First-principles data

We ran r2SCAN+U+rVV10 on FeGa$_{2}$Cl$_{8}$ in C2/c and found that its Weiss temperature θ$_{W}$ is -1.5 K.
When Mg$_{3}$Fe$_{3}$(PO$_{4}$)$_{4}$ in P1 is calculated with r2SCAN+U, the Weiss temperature θ$_{W}$ is -2.1 K.
When Na4FeU3N8 in C2/m is calculated with DFT-r2SCAN, the Weiss temperature θ$_{W}$ is -47 K.
We ran DFT-r2SCAN on TiCoGe in Pnma and found that its Weiss temperature θ$_{W}$ is 203 K.
We ran r2SCAN+U on Na$_{7}$Co$_{2}$O$_{6}$ in Cc and found that its Weiss temperature θ$_{W}$ is -32 K.
We ran r2SCAN+U on Rb$_{2}$WF$_{6}$ in P-3m1 and found that its Weiss temperature θ$_{W}$ is -0.79 K.
We ran r2SCAN+U on BaMoF$_{5}$ in P2$_{1}$2$_{1}$2$_{1}$ and found that its Weiss temperature θ$_{W}$ is -0.66 K.
We ran DFT-r2SCAN on Na$_{2}$FeSe$_{2}$ in Ibam and found that its Weiss temperature θ$_{W}$ is 1400 K.
We ran r2SCAN+U on Li$_{2}$ZnCoF$_{6}$ in R3 and found that its Weiss temperature θ$_{W}$ is -0.95 K.